First-principles data

BaGa2SnSe6 (P1)
functional: DFT (PBEsol)
magnetic moment per formula unit: 0.00 μB

Al3NiZr2 (R-3m)
functional: r2SCAN meta-GGA
magnetic moment per formula unit: 0.00 μB

AgFeBr2I2 (C2)
functional: r2SCAN meta-GGA
magnetic moment per formula unit: 0.00 μB

FeNi2Se2 (C2)
functional: r2SCAN meta-GGA
magnetic moment per formula unit: 0.00 μB